formula, symmetry, functional, volume of the unit cell [Å³], number of formula units Z
ScO(OH), "Pmn2_1, #31", r²SCAN, 75.84, 2